With N12, we obtain for C₄HfNZr₄ (I4/mmm) a unit cell volume of 244.9 Å³, a number of atoms in the cell of 20 and a volume per atom of 12.25 Å³.
With SevenNet-0 (machine-learned potential), we obtain for AgO₂Rb₃ (R-3c) a conventional cell volume (hexagonal axes) of 952.4 Å³ and a number of atoms in the cell of 36.
With PET-OMAD-S (machine-learned potential), we obtain for MoSe₄Sr (I4₁/a) a unit cell volume of 677.2 Å³ and a number of atoms in the cell of 24.
With vdW-DF3-opt1, we obtain for As₄Sb₂Y₃Zr₃ (P-1) a volume of the conventional unit cell of 278.8 Å³ and a number of formula units Z of 1.